Calculated properties

NaTl3U2Te6 (C2/m) | r²SCAN+rVV10 | field gradient Vzz (Na) -0.18 ×10²¹ V/m² | field gradient's asymmetry (Na) 0.69 | quadrupole coupling size (Na) 0.444 MHz | highest NQR line (Na) 0.239 MHz
Fe2Co3Ni4 (C2/m) | r2SCAN | field gradient Vzz (Fe) 0.17 ×10²¹ V/m² | field gradient's asymmetry (Fe) 1
Fe2RhPt4Cu (P4mm) | r2SCAN | field gradient Vzz (Rh) -3.75 ×10²¹ V/m² | field gradient's asymmetry (Rh) 0.00 | field gradient Vzz (Cu) -0.34 ×10²¹ V/m² | field gradient's asymmetry (Cu) 0.00 | quadrupole coupling size (Cu) 1.79 MHz | highest NQR line (Cu) 0.895 MHz
CaUF6 (Fm-3m) | r²SCAN+U | field gradient Vzz (Ca) -0.128 ×10²¹ V/m² | field gradient's asymmetry (Ca) 0.00 | quadrupole coupling size (Ca) 0.126 MHz | highest NQR line (Ca) 0.027 MHz | field gradient Vzz (F) 3.65 ×10²¹ V/m² | field gradient's asymmetry (F) 0.12
NaLaCu2F8 (I422) | r²SCAN+U | field gradient Vzz (Na) 0.114 ×10²¹ V/m² | field gradient's asymmetry (Na) 0.00 | quadrupole coupling size (Na) 0.288 MHz | highest NQR line (Na) 0.144 MHz | field gradient Vzz (La) 7.02 ×10²¹ V/m² | field gradient's asymmetry (La) 0.00
KNaCl2 (R-3m) | r²SCAN+rVV10 | field gradient Vzz (K) -1.11 ×10²¹ V/m² | field gradient's asymmetry (K) 0.00 | quadrupole coupling size (K) 1.61 MHz | highest NQR line (K) 0.806 MHz | field gradient Vzz (Na) 0.26 ×10²¹ V/m² | field gradient's asymmetry (Na) 0.00
PdPt4Sb2 (P4/mmm) | r2SCAN | field gradient Vzz (Pd) -7.73 ×10²¹ V/m² | field gradient's asymmetry (Pd) 0.00 | quadrupole coupling size (Pd) 123 MHz | highest NQR line (Pd) 37.0 MHz
MnNi5Sb (P4/mmm) | r2SCAN | field gradient Vzz (Mn) -0.86 ×10²¹ V/m² | field gradient's asymmetry (Mn) 0.00 | quadrupole coupling size (Mn) 6.88 MHz | highest NQR line (Mn) 2.07 MHz | field gradient Vzz (Sb) -9.07 ×10²¹ V/m² | field gradient's asymmetry (Sb) 0.00
C16H13NO2 (P-1) | r²SCAN+rVV10 | field gradient Vzz (N) -7.90 ×10²¹ V/m² | field gradient's asymmetry (N) 0.07 | quadrupole coupling size (N) 3.91 MHz | highest NQR line (N) 3.00 MHz
Fe2VGa (P4/mmm) | r2SCAN | field gradient Vzz (Ga) -4.07 ×10²¹ V/m² | field gradient's asymmetry (Ga) 0.33 | quadrupole coupling size (Ga) 16.8 MHz | highest NQR line (Ga) 8.56 MHz
Tl3CaCu2F9 (C2) | r²SCAN+U | field gradient Vzz (Ca) -0.66 ×10²¹ V/m² | field gradient's asymmetry (Ca) 0.85 | quadrupole coupling size (Ca) 0.655 MHz | highest NQR line (Ca) 0.129 MHz | field gradient Vzz (Cu) -24.0 ×10²¹ V/m² | field gradient's asymmetry (Cu) 0.42
Nb2MnAl3 (P63/mmc) | r2SCAN | field gradient Vzz (Nb) 1.35 ×10²¹ V/m² | field gradient's asymmetry (Nb) 0.84 | quadrupole coupling size (Nb) 10.4 MHz | highest NQR line (Nb) 1.63 MHz | field gradient Vzz (Mn) 1.71 ×10²¹ V/m² | field gradient's asymmetry (Mn) 0.18
BaCd2AsP (P3m1) | r²SCAN+rVV10 | field gradient Vzz (Ba) -1.86 ×10²¹ V/m² | field gradient's asymmetry (Ba) 0.00 | quadrupole coupling size (Ba) 10.6 MHz | highest NQR line (Ba) 5.32 MHz | field gradient Vzz (As) -0.98 ×10²¹ V/m² | field gradient's asymmetry (As) 0.00
SrAu2Zn (R-3m) | r2SCAN | field gradient Vzz (Sr) -4.23 ×10²¹ V/m² | field gradient's asymmetry (Sr) 0.00 | quadrupole coupling size (Sr) 31.2 MHz | highest NQR line (Sr) 5.20 MHz | field gradient Vzz (Zn) 6.80 ×10²¹ V/m² | field gradient's asymmetry (Zn) 0.00
12R-Cs2NaAlF6 | r2SCAN | field gradient Vzz (Na) -0.136 ×10²¹ V/m² | field gradient's asymmetry (Na) 0.00 | quadrupole coupling size (Na) 0.341 MHz | highest NQR line (Na) 0.170 MHz
CaCeReH6 (F-43m) | r2SCAN | field gradient Vzz (Ca) 0.00 ×10²¹ V/m² | field gradient Vzz (Ce) 0.00 ×10²¹ V/m² | field gradient Vzz (Re) 0.00 ×10²¹ V/m² | field gradient Vzz (H) 0.86 ×10²¹ V/m² | field gradient's asymmetry (H) 0.14 | quadrupole coupling size (H) 0.060 MHz
C16H18CuN4O12 (P-1) | r²SCAN+rVV10 | field gradient Vzz (Cu) -16.8 ×10²¹ V/m² | field gradient's asymmetry (Cu) 0.26 | quadrupole coupling size (Cu) 89.5 MHz | highest NQR line (Cu) 45.2 MHz
SrZnBi2 (I4/mmm) | r²SCAN+rVV10 | field gradient Vzz (Sr) 0.86 ×10²¹ V/m² | field gradient's asymmetry (Sr) 0.00 | quadrupole coupling size (Sr) 6.36 MHz | highest NQR line (Sr) 1.06 MHz | field gradient Vzz (Zn) -1.46 ×10²¹ V/m² | field gradient's asymmetry (Zn) 0.00
Ca3WN3 (P63/m) | r2SCAN | field gradient Vzz (Ca) 3.21 ×10²¹ V/m² | field gradient's asymmetry (Ca) 0.38 | quadrupole coupling size (Ca) 3.17 MHz | highest NQR line (Ca) 0.669 MHz | field gradient Vzz (W) 70.7 ×10²¹ V/m² | field gradient's asymmetry (W) 0.00
ScTiO (P4/nmm) | r2SCAN | field gradient Vzz (Sc) -3.57 ×10²¹ V/m² | field gradient's asymmetry (Sc) 0.31 | quadrupole coupling size (Sc) 19.0 MHz | highest NQR line (Sc) 4.03 MHz | field gradient Vzz (Ti) 2.68 ×10²¹ V/m² | field gradient's asymmetry (Ti) 0.26
NbFeCoIr (Pmmm) | r2SCAN | field gradient Vzz (Nb) 2.43 ×10²¹ V/m² | field gradient's asymmetry (Nb) 0.53 | quadrupole coupling size (Nb) 18.8 MHz | highest NQR line (Nb) 3.06 MHz | field gradient Vzz (Fe) 5.24 ×10²¹ V/m² | field gradient's asymmetry (Fe) 0.66
Cs2CdFe(CN)6 (Fm-3m) | r2SCAN | field gradient Vzz (Cs) 0.00 ×10²¹ V/m² | field gradient Vzz (Cd) 0.00 ×10²¹ V/m² | field gradient Vzz (Fe) 0.00 ×10²¹ V/m² | field gradient Vzz (C) -6.26 ×10²¹ V/m² | field gradient's asymmetry (C) 0.00 | field gradient Vzz (N) -5.53 ×10²¹ V/m²
CrFePd6 (P4/mmm) | r2SCAN | field gradient Vzz (Cr) -0.38 ×10²¹ V/m² | field gradient's asymmetry (Cr) 0.00 | quadrupole coupling size (Cr) 1.39 MHz | highest NQR line (Cr) 0.696 MHz | field gradient Vzz (Fe) -0.82 ×10²¹ V/m² | field gradient's asymmetry (Fe) 0.00
Na2HgPdF8 (P2/m) | r2SCAN | field gradient Vzz (Na) -0.53 ×10²¹ V/m² | field gradient's asymmetry (Na) 0.20 | quadrupole coupling size (Na) 1.33 MHz | highest NQR line (Na) 0.668 MHz